Simulation summary

| Formula | Space group | Functional | Result |
|---|---|---|---|
| ZnIn₂Te₂Se₂ | P1 | r²SCAN+rVV10 | rms displacement at 298 K (Te, a) 0.119 Å; rms displacement at 298 K (Te, b) 0.115 Å; rms displacement at 298 K (Te, c) 0.115 Å; rms displacement at 298 K (Se, a) 0.116 Å; rms displacement at 298 K (Se, b) 0.119 Å; rms displacement at 298 K (Se, c) 0.114 Å |
| Cu₂HgSiTeS₃ | Cm | r2SCAN | rms displacement at 298 K (Si, a) 0.088 Å; rms displacement at 298 K (Si, c) 0.091 Å; rms displacement at 298 K (Te, a) 0.095 Å; rms displacement at 298 K (Te, c) 0.108 Å |
| K4La3NpSe8 | R-3m | r²SCAN+rVV10 | rms displacement at 298 K (Se, c) 0.106 Å; rms displacement at 298 K (Se, perpendicular to c) 0.101 Å |
| PdPtS2 | Pmna | r2SCAN | rms displacement at 298 K (Pd, a) 0.069 Å; rms displacement at 298 K (Pd, b) 0.091 Å; rms displacement at 298 K (Pd, c) 0.091 Å; rms displacement at 298 K (Pt, a) 0.067 Å; rms displacement at 298 K (Pt, b) 0.083 Å; rms displacement at 298 K (Pt, c) 0.082 Å |